Calculated properties

At the r²SCAN level, Ag₂MgSr₅ (No. 140) shows a principal component of the electric field gradient at the magnesium site of -0.38 ×10²¹ V/m², an asymmetry parameter of the electric field gradient at Mg of 0.00, a Mg quadrupolar coupling constant CQ (absolute value) of 1.81 MHz, a highest-frequency Mg NQR line of 0.544 MHz, a principal component of the electric field gradient at the silver site of -3.96 ×10²¹ V/m² and an asymmetry parameter of the electric field gradient at Ag of 0.46.
At the r²SCAN level, MnEuLi₃N₃ (No. 148) shows a principal component of the electric field gradient at the lithium site of 0.106 ×10²¹ V/m², an asymmetry parameter of the electric field gradient at Li of 0.84, a Li quadrupolar coupling constant CQ (absolute value) of 0.103 MHz, a highest-frequency Li NQR line of 0.057 MHz, a principal component of the electric field gradient at the europium site of -9.15 ×10²¹ V/m² and an asymmetry parameter of the electric field gradient at Eu of 0.00.
According to r²SCAN+U, NaFe3Al6Si6O21(BO3)3F (R3m) has a principal component of the electric field gradient at the aluminum site of 0.61 ×10²¹ V/m², an asymmetry parameter of the electric field gradient at Al of 0.82, an Al quadrupolar coupling constant CQ (absolute value) of 2.15 MHz, a highest-frequency Al NQR line of 0.585 MHz, a principal component of the electric field gradient at the silicon site of -1.62 ×10²¹ V/m² and an asymmetry parameter of the electric field gradient at Si of 0.69.
According to r²SCAN, Cu₅Pd₄Fe (No. 123) has a principal component of the electric field gradient at the iron site of 3.51 ×10²¹ V/m² and an asymmetry parameter of the electric field gradient at Fe of 0.00.
According to r²SCAN, SnCaRb₂O₄ (No. 82) has a principal component of the electric field gradient at the calcium site of 3.14 ×10²¹ V/m², an asymmetry parameter of the electric field gradient at Ca of 0.00, a Ca quadrupolar coupling constant CQ (absolute value) of 3.10 MHz, a highest-frequency Ca NQR line of 0.664 MHz, a principal component of the electric field gradient at the tin site of 5.82 ×10²¹ V/m² and an asymmetry parameter of the electric field gradient at Sn of 0.00.
At the r²SCAN+rVV10 level, ScMnCsSe₃ (No. 63) shows a principal component of the electric field gradient at the cesium site of 7.81 ×10²¹ V/m², an asymmetry parameter of the electric field gradient at Cs of 0.34, a Cs quadrupolar coupling constant CQ (absolute value) of 0.648 MHz, a highest-frequency Cs NQR line of 0.137 MHz, a principal component of the electric field gradient at the manganese site of -2.76 ×10²¹ V/m² and an asymmetry parameter of the electric field gradient at Mn of 0.11.
At the r²SCAN level, RhYF₇ (No. 14) shows a principal component of the electric field gradient at the yttrium site of -6.01 ×10²¹ V/m², an asymmetry parameter of the electric field gradient at Y of 0.48, a principal component of the electric field gradient at the rhodium site of -24.5 ×10²¹ V/m² and an asymmetry parameter of the electric field gradient at Rh of 0.05.
At the r²SCAN+U level, MnBa₃Sb₂O₉ (No. 15) shows a principal component of the electric field gradient at the manganese site of -0.38 ×10²¹ V/m², an asymmetry parameter of the electric field gradient at Mn of 0.82, a Mn quadrupolar coupling constant CQ (absolute value) of 3.02 MHz, a highest-frequency Mn NQR line of 0.824 MHz, a principal component of the electric field gradient at the antimony site of 2.11 ×10²¹ V/m² and an asymmetry parameter of the electric field gradient at Sb of 0.43.